Simulation summary

Crystal  Space group  System  Method  Remark  Surface energy per unit area [J m⁻²]
Sc₃AuN(110) surface  Pm3̄m, No. 221  -  DFT (r2SCAN)  -  1.57
CuAsSe  Pnma  (100) surface, 17.4 Å film  vdW-DF2  doubtful: it includes the strain energy of another functional's geometry  0.34
PrTh₃(111) surface  Pm3̄m, No. 221  -  DFT (r2SCAN)  -  1.00
Gd₄B₃C₄(111̄) surface  P2/m, No. 10  GdBC termination above Gd₂BC₂  DFT (r2SCAN)  -  1.09
PbSbO2I  Cmcm  (100) surface, 11.5 Å film  DFT (r2SCAN)  -  0.42
ZnAlON  Pca21  (100) surface, ending in ZnAlON over ZnAlON  DFT (r2SCAN)  -  1.74
AlW₂O₆(210) surface  P4₂/mnm, No. 136  -  DFT (r2SCAN)  -  1.62
AgInSiS4  I-4  (100) surface  DFT (r2SCAN)  -  0.44
Y₂VO₅(210) surface  Pnma, No. 62  -  DFT (r2SCAN)  -  0.85
AcNiC₂(111) surface  P4₁, No. 76  no spin  DFT (r2SCAN)  -  0.83
Mg4Sn3  Immm  (100) surface, 8.1 Å film  hybrid DFT (HSE06)  doubtful: it includes the strain energy of another functional's geometry  0.63
B₃N₂As(100) surface  I4̄m2, No. 119  7.1 Å film  DFT (PBEsol)  -  0.66
YSn₂(101) surface  Cmcm, No. 63  -  DFT (r2SCAN)  -  0.93
yttrium metaborate (YB₃O₆)  Ibam, No. 72  (011) surface plane, O termination above O and B  DFT (r2SCAN)  -  0.92
Al₂(CN₂)₃(221̄) surface  C2/m, No. 12  -  DFT (r2SCAN)  -  0.57
Y₅Au₂(001) surface  C2/c, No. 15  -  DFT (r2SCAN)  -  1.15
SnTa2O6  P-31m  (0001) surface  r2SCAN+rVV10  -  0.22
InSnI₃(110) surface  C2/m, No. 12  17.2 Å film  DFT (PBEsol)  -  0.16
CuZn₃InS₅(510) surface  C222₁, No. 20  -  DFT (r2SCAN)  -  0.54
Ca₂AgGa₇(110) surface  P4̄m2, No. 115  -  DFT (r2SCAN)  -  0.87
rubidium aluminate (RbAlO₂)  I4̄2d, No. 122  (110) surface plane, 7.9 Å film  DFT (r2SCAN)  -  1.27
SrCaSnN(150) surface  Cmcm, No. 63  Sn termination above SrCa  DFT (r2SCAN)  -  0.61
Ca₂Al₇(101̄7) surface  R3̄m, No. 166  -  DFT-LDA  -  0.99
SrPdIn2  Cmcm  (001) surface, ending in In over SrPd  DFT (r2SCAN)  -  1.00